Simulation summary

With r2SCAN meta-GGA, we obtain for La₅Pd₂Au (I4/mcm) a net spin moment with SOC of 1.31 μB per formula unit.